Crystal  Space group  Functional  Result
NiWO4  P2/c  CHGNet 0.3.0 (machine-learned potential)  cell volume V 134.7 Å³; number of formula units Z 2
Al4Co2Ir  R-3m  GGA-PBEsol  cell volume V (hexagonal axes, 21 atoms) 279.7 Å³; volume per atom 13.32 Å³
B2CrW  Amm2  PET-OMat-S (machine-learned potential)  cell volume V 76.18 Å³; number of formula units Z 2; volume per atom 9.523 Å³
O9V4Zn2  C2/c  r2SCAN+U  cell volume V 620.4 Å³; number of atoms in the cell 60
AgTe2Y  P2_12_12_1  r2SCAN+D3(BJ)-ATM+SOC  cell volume V 471.8 Å³; number of atoms in the cell 16
Ag5BiTe6  C2/m  r2SCAN+rVV10  cell volume V (Z = 2) 617.0 Å³
Cd5HgS5Se  Pm  r²SCAN  cell volume V (Z = 2) 627.1 Å³
AlFe2Rh2Ti2Zn  P-4m2  PET-OMat-S (machine-learned potential)  cell volume V 106.6 Å³; number of atoms in the cell 8; volume per atom 13.32 Å³